Crystal; Method; Remark; Result
CoSi2 (111) [Fm-3m]/ZrO2 (101) [P4_2/nmc]; r²SCAN+rVV10; this method failed a lab check: work of separation; work per unit area to separate the interface into two free surfaces 1.87 J/m^2
Pnnm Pd2B(101) on Fm-3m Au(111); r²SCAN+rVV10; -; "work per unit area to separate the interface into two free surfaces 2.68 J/m^2; closest atomic contact across the interface 2.17 angstrom; CPD 0.000188 eV"
ZnSe (110) [F-43m]/AgInS2 (110) [I-42d]; r²SCAN+rVV10; -; "reversible work per unit area to separate the interface into two free surfaces 1.10 J/m^2; minimum atom–atom separation across the interface 2.29 angstrom; dipole-induced energy shift at the interface -0.14 eV"
ZrTeSe4 in bilayer form; r²SCAN+rVV10; this method failed a lab check: work of separation; energy per unit area required to separate the layers 0.276 J/m^2
Fm-3m GeTe(111) on R-3m Bi2Te2Se(0001); r²SCAN+rVV10; -; "work per unit area to separate the interface into two free surfaces 0.431 J/m^2; closest atomic contact across the interface 3.19 angstrom; dipole-induced potential shift at the interface 0.154 eV"
Y2C (0001) [R-3m]/LaZn5 (0001) [P6/mmm]; r²SCAN+rVV10; -; "work per unit area to separate the interface into two free surfaces 2.65 J/m^2; closest atomic contact across the interface 2.89 angstrom; CPD -0.71 eV"
ZrS2 (0001) [P-3m1]/MgPSe3 (0001) [R-3]; r²SCAN+rVV10; -; "work per unit area to separate the interface into two free surfaces 0.288 J/m^2; closest atomic contact across the interface 3.73 angstrom; dipole-induced potential shift at the interface 0.0929 eV"
SrIn2O4 (100) [Pnma]/Al4C3 (0001) [R-3m]; r²SCAN+rVV10; -; "work per unit area to separate the interface into two free surfaces 1.94 J/m^2; closest atomic contact across the interface 1.83 angstrom; dipole-induced potential shift at the interface 0.66 eV"
Pm-3m LaZn(110) on P42/mnm FeGa3(101); r²SCAN+rVV10; this method failed a lab check: work of separation; work per unit area to separate the interface into two free surfaces 2.69 J/m^2
ScGe2 (010) [Cmcm]/W (110) [Im-3m]; r²SCAN+rVV10; -; "work per unit area to separate the interface into two free surfaces 4.63 J/m^2; closest atomic contact across the interface 2.64 angstrom; CPD 0.0813 eV"
SrPd2 (100) [Fd-3m]/K2Se3 (010) [Cmc2_1]; r²SCAN+rVV10; this method failed a lab check: work of separation; work per unit area to separate the interface into two free surfaces 1.94 J/m^2
Pmmn CuTe(001) on Fm-3m PbTe(100); r²SCAN+rVV10; this method failed a lab check: work of separation; work per unit area to separate the interface into two free surfaces 0.34 J/m^2